Calculated properties

SbI$_{2}$Cl (space group P$\bar{1}$, No. 2) by r2SCANh → computed band gap 3.2 eV
Al24VB7N32 (space group P1) by HSE06 → computed band gap 3.1 eV
Ba$_{2}$Pt$_{3}$HgSn$_{4}$ (space group P$\bar{4}$m2, No. 115) by r2SCAN → computed band gap 0.0 eV
SrIrNiSb$_{2}$ (space group P4/nmm, No. 129), (100) surface plane, 11.4 Å film by HSE06 → computed band gap 0.0 eV
CsKSe (space group F$\bar{4}$3m, No. 216), on the lattice of CsKS by PBEsol → computed band gap 2.0 eV
HfO2 (space group Pmn21), +1.12% shear strain between [100] and [010] by HSE06 → computed band gap 5.5 eV [measured: unstrained HfO2 (phase not stated): band gap = 5.8 eV (approximate value)]
SrMnI$_{4}$ (space group C2/m, No. 12) by HSE06 → computed band gap 3.9 eV
K$_{2}$NaPaBr$_{8}$ (space group P2/m, No. 10) by HSE06 → computed band gap 2.2 eV
HfSnS$_{4}$ (space group C2/c, No. 15) by r2SCAN+rVV10 → computed band gap 1.0 eV
Bi$_{3}$O$_{3}$S (space group R$\bar{3}$, No. 148) by HSE06 → computed band gap 0.0 eV
Na$_{4}$AgF$_{5}$ (space group Immm, No. 71) by HSE06 → computed band gap 3.7 eV
C$_{12}$H$_{9}$ClN$_{2}$O (space group P$\bar{1}$, No. 2) by r2SCAN+rVV10 → computed band gap 2.8 eV